Calculations on LiMgN$_4$PSi (space group I$\bar{4}$) with r2SCAN+rVV10 yield a position of the highest-frequency N-14 NQR line of 1.800 MHz.